First-principles data

With TPSS, we obtain for Cd5Se4Te (I4/mmm, No. 139) a unit cell volume of 487.5 Å³ and a number of formula units Z of 2.
Calculations on K2CuF4 (Cmce, No. 64) with r2SCAN+U+rVV10 yield a volume of the conventional unit cell (Z = 4) of 423.9 Å³.
With revPBE, we obtain for K4Nb2S11 (Pca2_1, No. 29) a unit cell volume (Z = 4) of 2062 Å³.
Calculations on Ti2GeN (R-3m, No. 166) with r²SCAN yield a cell volume V (hexagonal axes, 12 atoms) of 155.4 Å³.
Calculations on InGaB6Sb8 (Amm2, No. 38) with PBE yield a unit-cell volume of 687.4 Å³, a number of formula units Z of 2 and a volume per atom of 21.48 Å³.
With PBEsol, we obtain for Ag2Al2SSe3 (C2) a unit cell volume of 368.9 Å³ and a number of atoms in the cell of 16.
With PBE, we obtain for TiMoN2 (P-3m1, No. 164) a unit cell volume of 39.51 Å³ and a number of atoms in the cell of 4.
With HSE06, we obtain for BeCO3·H2O (Pc, No. 7) a unit-cell volume (16 atoms) of 151.0 Å³.